Simulation summary

Calculations on KGeH3 (Pnma) with HSE06 hybrid DFT yield a calculated VBM–CBM gap of 3.4 eV.
Calculations on Sn_Si in Au₄Si (C222₁) (1 in 6) with HSE06 hybrid DFT yield a ΔE_sub of 0.4 eV.
With r2SCAN meta-GGA, we obtain for Zn₃LiCsO₄ (Cm) a bulk modulus B0 of 91 GPa.
With r²SCAN+U, we obtain for VAl₂MgO₆ (P1) a Pugh's ductility index (B/G) of 1.83, a longitudinal wave speed cL of 9.58 km/s, a transverse sound velocity of 5.38 km/s, a mean sound velocity vm of 5.99 km/s, a TD of 852 K and a minimum lattice thermal conductivity of 2.6 W/(m·K).